DFT results

BeLi4N2 [R-3m] by r²SCAN => shear modulus 50.7 GPa, Young's modulus E 124 GPa, Poisson's ratio ν 0.22, density 1.66 g cm⁻³, bulk modulus under hydrostatic loading 71.8 GPa, elastic anisotropy index Aᵁ 1.6
V2Co2PbO8 [I4_1cd] by r2SCAN+U => shear modulus 46.8 GPa, Young's modulus E 120 GPa, Poisson's ratio ν 0.28, density 5.68 g cm⁻³, bulk modulus under hydrostatic loading 90.1 GPa, elastic anisotropy index Aᵁ 0.01
Cu3Pt3Ni2 [Immm] by r²SCAN => shear modulus 68.4 GPa, Young's modulus E 185 GPa, Poisson's ratio ν 0.35, density 14.5 g cm⁻³, bulk modulus under hydrostatic loading 208 GPa, elastic anisotropy index Aᵁ 0.65
PdNi3Mg3O8 [R-3m] by r2SCAN+U => shear modulus 97.1 GPa, Young's modulus E 243 GPa, Poisson's ratio ν 0.25, density 5.39 g cm⁻³, bulk modulus under hydrostatic loading 162 GPa, elastic anisotropy index Aᵁ 0.00
Y2Pt2In [P4/mbm] by r²SCAN => shear modulus 38.1 GPa, Young's modulus E 102 GPa, Poisson's ratio ν 0.34, density 10.3 g cm⁻³, bulk modulus under hydrostatic loading 107 GPa, elastic anisotropy index Aᵁ 0.34
LiPbCl3 [Cmcm] by r²SCAN => shear modulus 17 GPa, Young's modulus E 43 GPa
Y3Mg2 [P4/mmm] by r²SCAN => shear modulus 23.8 GPa, Young's modulus E 60.3 GPa, Poisson's ratio ν 0.26, density 3.61 g cm⁻³, bulk modulus under hydrostatic loading 42.7 GPa, elastic anisotropy index Aᵁ 3.5
monoclinic double perovskite MoCaSr2O6 by r²SCAN => shear modulus 63 GPa, Young's modulus E 163 GPa
In2Au2Pd3 [R-3m] by r²SCAN => shear modulus 21.3 GPa, Young's modulus E 60.3 GPa, Poisson's ratio ν 0.41, density 12.8 g cm⁻³, bulk modulus under hydrostatic loading 112 GPa, elastic anisotropy index Aᵁ 18
zircon-type VGdO4 by r²SCAN => shear modulus 49 GPa, Young's modulus E 130 GPa
AgTi5 [Cmmm] by r²SCAN => shear modulus 45.9 GPa, Young's modulus E 121 GPa, Poisson's ratio ν 0.32, density 5.54 g cm⁻³, bulk modulus under hydrostatic loading 114 GPa, elastic anisotropy index Aᵁ 1.2
RuRe [P-6m2] by r²SCAN => shear modulus 207 GPa, Young's modulus E 524 GPa
LaCo4Sn3Sb9 [P1] by r2SCAN+rVV10 => shear modulus 67 GPa, Young's modulus E 163 GPa
Nb15Mo [Cmmm] by r²SCAN => shear modulus 21.8 GPa, Young's modulus E 62.7 GPa, Poisson's ratio ν 0.44, density 8.66 g cm⁻³, bulk modulus under hydrostatic loading 179 GPa, elastic anisotropy index Aᵁ 6.3
ZrPd5Ga2 [I4/mmm] by r²SCAN => shear modulus 56.0 GPa, Young's modulus E 152 GPa, Poisson's ratio ν 0.36, density 10.4 g cm⁻³, bulk modulus under hydrostatic loading 175 GPa, elastic anisotropy index Aᵁ 2.0
orthorhombic GeS by r²SCAN => shear modulus 19 GPa, Young's modulus E 44 GPa
Ag5As [Amm2] by r²SCAN => shear modulus 19.5 GPa, Young's modulus E 54.7 GPa, Poisson's ratio ν 0.41, density 9.62 g cm⁻³, bulk modulus under hydrostatic loading 97.5 GPa, elastic anisotropy index Aᵁ 0.46
Sr2MnPd3Sb4 [P-4m2] by r²SCAN => shear modulus 22.8 GPa, Young's modulus E 62.1 GPa, Poisson's ratio ν 0.36, density 7.24 g cm⁻³, bulk modulus under hydrostatic loading 74.9 GPa
OsCuBa2O6 [I4/mmm] by r²SCAN => shear modulus 50 GPa, Young's modulus E 133 GPa
cubic TaBiBa2O6 [Fm-3m] by r²SCAN => shear modulus 61.9 GPa, Young's modulus E 162 GPa, Poisson's ratio ν 0.31, density 7.93 g cm⁻³, bulk modulus under hydrostatic loading 141 GPa, elastic anisotropy index Aᵁ 0.92
ordered Ta0.5Nb0.5Os4 [C2] by r²SCAN => shear modulus 186 GPa, Young's modulus E 476 GPa
NiCaAs2 [Cmcm] by r²SCAN => shear modulus 31 GPa, Young's modulus E 83 GPa
Bi3Nd4 [I-43d] by r²SCAN => shear modulus 29 GPa, Young's modulus E 74 GPa
TiAg2I6O18 [R-3] by r²SCAN => shear modulus 16.6 GPa, Young's modulus E 43.1 GPa, Poisson's ratio ν 0.30, density 5.58 g cm⁻³, bulk modulus under hydrostatic loading 34.7 GPa, elastic anisotropy index Aᵁ 4.4
Pd6PtBi [P4/mmm] by r²SCAN => shear modulus 35.8 GPa, Young's modulus E 100 GPa, Poisson's ratio ν 0.40, density 13.5 g cm⁻³, bulk modulus under hydrostatic loading 172 GPa, elastic anisotropy index Aᵁ 2.3
Na2Ni3O5 [P-1] by r2SCAN+U => shear modulus 91 GPa, Young's modulus E 225 GPa
CsCl-type FeTi by r²SCAN => shear modulus 117 GPa, Young's modulus E 295 GPa
Mg5Ag4Al [P4/mmm] by r²SCAN => shear modulus 26.0 GPa, Young's modulus E 69.2 GPa, Poisson's ratio ν 0.33, density 5.29 g cm⁻³, bulk modulus under hydrostatic loading 67.0 GPa, elastic anisotropy index Aᵁ 6.5
NiAgBaF6 [C2] by r2SCAN+U => shear modulus 11.8 GPa, Young's modulus E 33.1 GPa, Poisson's ratio ν 0.41, density 4.64 g cm⁻³, bulk modulus under hydrostatic loading 57.5 GPa, elastic anisotropy index Aᵁ 12
rock-salt SrPo by r²SCAN => shear modulus 20 GPa, Young's modulus E 49 GPa
Co2CrTi3 [Cmmm] by r²SCAN => shear modulus 71.8 GPa, Young's modulus E 183 GPa, Poisson's ratio ν 0.27, density 6.40 g cm⁻³, bulk modulus under hydrostatic loading 133 GPa, elastic anisotropy index Aᵁ 0.07
PtCo3Sc2 [R-3m] by r²SCAN => shear modulus 69.0 GPa, Young's modulus E 180 GPa, Poisson's ratio ν 0.30, density 8.69 g cm⁻³, bulk modulus under hydrostatic loading 150 GPa, elastic anisotropy index Aᵁ 0.30